[PBEsol+DMFT at 600 K with a fixed double counting, paramagnetic] MnNbSi (space group #189), double counting: fixed, bands: pbesol, kelvin: 600: charge gap of the paramagnetic DMFT solution = 0.0 eV, mass renormalisation factor within DMFT = 2.28, γ_DMFT per f.u. = 19.2 mJ/(mol K²), largest dynamically screened local magnetic moment along a single axis in the paramagnetic phase (DMFT) = 1.07 μ_B, largest equal-time local moment along one axis in DMFT = 2.21 μ_B
[r²SCAN+DMFT at 600 K with a fixed double counting, paramagnetic] FeGaAl (space group I4mm), double counting: fixed, bands: r2scan, kelvin: 600: charge gap of the paramagnetic DMFT solution = 0.0 eV, largest dynamically screened local magnetic moment along a single axis in the paramagnetic phase (DMFT) = 0.14 μ_B, largest equal-time local moment along one axis in DMFT = 1.66 μ_B
[r²SCAN+DMFT at 600 K with J = 0 eV, paramagnetic] Nb₄Ba₄O₁₁ (space group #123), j: 0.0, double counting: following, bands: r2scan, kelvin: 600: charge gap of the paramagnetic DMFT solution = 0.0 eV, mass renormalisation factor within DMFT = 1.22, largest equal-time local moment along one axis in DMFT = 1.466 μ_B
[PBEsol+DMFT at 600 K with a fixed double counting, paramagnetic] CuNiV₂Si₂ (space group #26), double counting: fixed, bands: pbesol, kelvin: 600: charge gap of the paramagnetic DMFT solution = 0.0 eV, mass renormalisation factor within DMFT = 1.36, γ_DMFT per f.u. = 12.8 mJ/(mol K²), largest dynamically screened local magnetic moment along a single axis in the paramagnetic phase (DMFT) = 0.43 μ_B, largest equal-time local moment along one axis in DMFT = 1.97 μ_B
[PBEsol+DMFT at 600 K, paramagnetic] SrMnN2 (space group Pbca), double counting: following, bands: pbesol, kelvin: 600: charge gap of the paramagnetic DMFT solution = 0.0 eV, largest dynamically screened local magnetic moment along a single axis in the paramagnetic phase (DMFT) = 2.81 μ_B, largest equal-time local moment along one axis in DMFT = 3.20 μ_B
[PBEsol+DMFT at 600 K with a fixed double counting, paramagnetic] CoNi5 (space group P4/mmm): charge gap of the paramagnetic DMFT solution = 0.0 eV, mass renormalisation factor within DMFT = 2.20, γ_DMFT per f.u. = 116.2 mJ/(mol K²), largest equal-time local moment along one axis in DMFT = 1.72 μ_B, largest dynamically screened local magnetic moment along a single axis in the paramagnetic phase (DMFT) = 1.12 μ_B
[r²SCAN+DMFT at 600 K, paramagnetic] Pd₆Ni₃Te (space group #12), double counting: following, bands: r2scan, kelvin: 600: charge gap of the paramagnetic DMFT solution = 0.0 eV, largest dynamically screened local magnetic moment along a single axis in the paramagnetic phase (DMFT) = 0.68 μ_B, largest equal-time local moment along one axis in DMFT = 1.15 μ_B
[r²SCAN+DMFT at 600 K with a fixed double counting, paramagnetic] TiScN₂ (space group #123), double counting: fixed, bands: r2scan, kelvin: 600: charge gap of the paramagnetic DMFT solution = 0.0 eV, mass renormalisation factor within DMFT = 1.17, γ_DMFT per f.u. = 3.0 mJ/(mol K²), largest dynamically screened local magnetic moment along a single axis in the paramagnetic phase (DMFT) = 0.09 μ_B, largest equal-time local moment along one axis in DMFT = 1.42 μ_B
[r²SCAN+DMFT at 600 K with a fixed double counting, paramagnetic] AlB2-type manganese diboride, double counting: fixed, bands: r2scan, kelvin: 600: charge gap of the paramagnetic DMFT solution = 0.0 eV, largest dynamically screened local magnetic moment along a single axis in the paramagnetic phase (DMFT) = 1.64 μ_B, largest equal-time local moment along one axis in DMFT = 2.38 μ_B; vs measured: MnB2 (P6/mmm): band gap = 0 eV (a metal, no gap)
[PBEsol+DMFT at 600 K with J = 0.3 eV and a fixed double counting, paramagnetic] Pd₁₇CoSi₉ (space group #38), j: 0.3, double counting: fixed, bands: pbesol, kelvin: 600: charge gap of the paramagnetic DMFT solution = 0.0 eV, mass renormalisation factor within DMFT = 1.71, γ_DMFT per f.u. = 42.8 mJ/(mol K²), largest dynamically screened local magnetic moment along a single axis in the paramagnetic phase (DMFT) = 0.84 μ_B, largest equal-time local moment along one axis in DMFT = 1.46 μ_B